Formula  Space group  Method  Mean phonon frequency (Zn) [cm-1]  Mean phonon frequency (Ti) [cm-1]  Mean phonon frequency (O) [cm-1]
Zn3Ti2O7  Cmc2_1  DFT-r2SCAN  165  290  428